LiNd2OsO6 (P21/c) was studied in DFT (r2SCAN), where its formation energy equals -2.67 eV per atom.

trigonal NiPd₇Pt₄ (P3̄m1) was studied in DFT (r2SCAN), where its mean Bader basin volume (Ni) equals 11.2 Å³, its mean Bader basin volume (Pd) equals 14.5 Å³ and its mean Bader basin volume (Pt) equals 16.1 Å³.

Experimentally, TaN (hexagonal) has a formation enthalpy of -251 kJ/mol, or -1.3 eV/atom (298 K). Within optB86b-vdW, δ-TaN (Fm-3m) is found to have a formation energy of -1.05 eV per atom.

Within DFT (r2SCAN), monoclinic Ba₆PtIn₂ (P2₁/c) is found to have an electrons per atom (filled shells, In 5p) of 3.3 and a band centre from the Fermi level (filled shells, In 5p) of -0.74 eV.

Within DFT (r2SCAN), MnCo5Zn2 (I4/mmm) is found to have a plasma frequency of 3.60 eV, a rms Fermi velocity of 3.60 ×10⁵ m/s, a resistivity times mean free path of 14.9 ×10⁻¹⁶ Ω m², a lowest plasma frequency of 2.36 eV, a highest plasma frequency of 4.08 eV and a resistivity times mean free path along best axis of 11.5 ×10⁻¹⁶ Ω m².

Within DFT (r2SCAN), tetragonal DyRu₂Ge₂ (I4/mmm) is found to have a field gradient Vzz (Ru) of 4.54 ×10²¹ V/m², a field gradient's asymmetry (Ru) of 0.00, a quadrupole coupling size (Ru) of 50.5 MHz, a highest NQR line (Ru) of 15.1 MHz, a field gradient Vzz (Ge) of 6.76 ×10²¹ V/m² and a field gradient's asymmetry (Ge) of 0.00.

triclinic C₄H₁₈N₂O₉P₂ (P1̄) was studied in r2SCAN+rVV10, where its nearest neighbours (H–O) equals 0.98 Å, its nearest neighbours (H–N) equals 1.03 Å, its nearest neighbours (C–H) equals 1.09 Å and its nearest neighbours (P–O) equals 1.49 Å.

Within r2SCAN+rVV10, the (011) surface of Tl3PS4 (Pnma) (ending in S over S) is found to have a surface energy of 0.34 J/m².

Within DFT (r2SCAN), tetragonal FeCoGa₂ (I4/mmm) is found to have a mean field temperature of 917 K, a Curie Weiss temperature of -330 K and a fastest magnon speed of 110 km/s.

tetragonal ZrPd₅In₄ (P4/mmm) was studied in DFT (r2SCAN), where its unscreened plasma energy of free electrons equals 5.23 eV, its least unscreened plasma energy over polarisations equals 3.43 eV, its lowest plasmon equals 11.72 eV, its plasmonic quality −ε1/ε2 at 633 nm equals 0.63, its sunlight absorbed by an opaque piece equals 36 % and its daylight through a 10 nm film equals 41 %.

Within DFT (r2SCAN), rock-salt magnesium monoxide is found to have a Frohlich mass (hole) of 1.9 m_e and a Frohlich mass (electron) of 0.37 m_e.

orthorhombic CaLa₂SiO₆ (Cmc2₁) was studied in hybrid DFT (HSE06), where its formation energy equals -3.32 eV per atom.